Simulation summary

CaTa2O6 (Pbcn)
functional: HSE
unit-cell volume (Z = 4): 457.6 Å³
volume per atom: 12.71 Å³

Mn2 Se1 Te1 (P3m1, no. 156)
functional: r²SCAN+rVV10
remark: not the ground state
volume of the unit cell: 114.5 Å³
number of atoms in the cell: 4